DFT results

With HSE, we obtain for K5AgO2S (P4/mmm) a calculated VBM–CBM gap of 2.93 eV.

With HSE, we obtain for La₂MnO₄ (I4/mmm) (remark: not the ground state) a maximum spin magnetic moment on a single atom of 4.242 μ_B.

With r²SCAN, we obtain for RbNb₄O₁₀ (C2/m) an enthalpy of formation of -2.77 eV/atom.

With r²SCAN, we obtain for SiGe (001) contacted by Y₅Sn₃ an interface energy of -0.23 J/m^2.